| Crystal | Space group | System | Theory | Remark | Result |
|---|---|---|---|---|---|
| chalcopyrite AgAlTe₂ | - | temperature: 600, bands: hse06, carriers: electrons, doping: 19 | strained cells' levels (r2SCAN, without spin-orbit coupling) | - | deformation potential constant E1 for electrons 6.1 eV |
| trigonal BiSb₂ | P3̄m1, #164 | - | r2SCAN+rVV10 | - | DOS at EF with SOC 0.10 per eV per atom |
| monoclinic SnNb(PO₄)₂ | C2/m, #12 | - | r²SCAN | - | bandgap pressure coefficient αP -29.8 meV/GPa; calculated band gap volume deformation potential 1.74 eV; calculated dE_g^dir/d ln V 1.30 eV; volume dependence of the magnetic moment, ∂ln m/∂ln V 0.10; modulus of hydrostatic compression 58.5 GPa |
| tetragonal Ta₄N₅ | I4/m, #87 | - | r²SCAN | - | resistivity ρ at 300 K 78 μΩ cm |
| tetragonal Yb₂Pd₃AuSi₄ | P4̄m2, #115 | - | r²SCAN | - | Yb 5d contribution to N(EF) in states per eV per Yb atom 0.47; Yb 4f contribution to N(EF) in states per eV per Yb atom 1.25; Pd 4d contribution to N(EF) in states per eV per Pd atom 0.30; Au 5d contribution to N(EF) in states per eV per Au atom 0.13; Si 3p contribution to N(EF) in states per eV per Si atom 0.36 |
| TiAg2 | P4/nmm | - | r²SCAN | - | atomic volume 17 Å^3/atom |
| RbKHg2As2 | P-3m1 | - | r2SCAN+rVV10 | metallic, and in good metals electrons carry most of the heat | Pugh's ratio B/G 1.62; speed of sound (longitudinal) 3.05 km/s; transverse elastic wave velocity vt 1.77 km/s; average sound velocity 1.97 km/s; Debye characteristic temperature 188 K; theoretical minimum κL 0.38 W/m·K |
| hexagonal Zn₄InGaO₇ | P6₃/mmc, #194 | (112̄0)-plane biaxial strain: -3.6% | GGA-PBEsol | - | wavenumber of the lowest-lying optical phonon at the Brillouin zone centre (negative if imaginary) 22.13 cm-1 |
| triclinic C₁₃H₁₀Br₂FNO | P1̄, #2 | - | r2SCAN+rVV10 | - | atomic volume 12 Å^3/atom |
| orthorhombic ScTi₄N₅ | Immm, #71 | - | r2SCAN+DMFT at 600 K | - | smaller of the magnetic-ion shares of the valence and conduction band edge states in DMFT, taken as 0 when no gap exists or a wide band sets it 0.00 % |
| tetragonal Ti₄CoAg | P4/mmm, #123 | - | LDA | - | magnetization M 0.0 μB per atom |
| (101)-oriented tetragonal Cd₂SnSiAs₄ surface | I4̄, #82 | Cd-terminated, with As and Sn beneath, from the bulk band edges | r2SCAN+rVV10 | - | E_vac − E_VBM 5.0 eV |
| triclinic Na₃MgHP₂O₈ | P1̄, #2 | - | HSE | - | calculated bandgap 6.9 eV |
| Li2PaPuSe4 | P2/m | - | r²SCAN | - | DOS at EF with SOC 0.40 per eV per atom |
| cubic Sc₄C₃ | I4̄3d, #220 | - | HSE | - | calculated bandgap 1.0 eV |
| B substituting for Si at the NiSi₂(001)/Si(001) interface | - | incorporated dose: 1.69x10^14 at/cm2 | r²SCAN | a nearly equal site gives another shift; an idealized interface; this method failed its lab check | n-type Schottky barrier height 0.55 eV; SBH for holes 0.23 eV |
| 1L-MoSe₂–a-HfO₁.₇₁N₀.₁₉ interface | - | - | r2SCAN with hybrid band edges | a learned potential made the glass; this method failed its lab check | CBO (insulator minus the semiconductor) 1.956 eV; VBO (barrier for holes from the semiconductor into the insulator) 1.54 eV |
| monoclinic Pb₂HgSnBr₈ | P2/m, #10 | - | r2SCAN+rVV10 | - | Bader volume averaged over Pb sites 25.2 Å^3; Bader volume averaged over Hg sites 21.3 Å^3; Bader volume averaged over Sn sites 23.9 Å^3; Bader volume averaged over Br sites 38.5 Å^3 |
| Nb3CuN | Cmcm | - | r²SCAN | - | real part of the dielectric function at 633 nm 2.0; ε″(633 nm) 27 |
| orthorhombic La₂SnS₅ | Pbam, #55 | T = 300 K | r²SCAN | - | κph ∥ a 1.5 W/m·K; lattice thermal conductivity κl in the b direction 1.7 W/m·K; lattice thermal conductivity along [001] 3.4 W/m·K |
| Nd2Er3Te6 | C2/m | (131) surface | r2SCAN+rVV10 | - | surface formation energy 0.6 J m⁻² |
| alpha-quartz GeO₂ | - | Mg at the Ge position | r²SCAN | the host may rearrange around Mg_Ge(0); the host may rearrange around Mg_Ge(+1) | trap level Et − Ev (+/0) 0.85 eV |
| orthorhombic BeSeO₃·H₂O | P2₁2₁2₁, #19 | interstitial Li, growth conditions giving the lowest defect formation energy | r2SCAN with HSE06 band edges | further charges may be stable | E_form at the VBM (q = +1) -1.47 eV; E_form at the VBM (q = 0) 2.24 eV |
| orthorhombic Rb₂Cu₂ZrTe₄ | C222, #21 | - | r2SCAN+rVV10 | - | average electron effective mass 0.65 m_0 |